DFT results

MgCdSn2As4 [I-4] (calculated at 300 K) was studied in r2SCAN+rVV10, where its third-order force as a percentage of the second-order force for classical thermal displacements equals 18, its percentage contribution of four-phonon processes to the scattering of heat-carrying phonons equals 14 and its percentage of lattice thermal conductivity from wave-like tunnelling equals 1.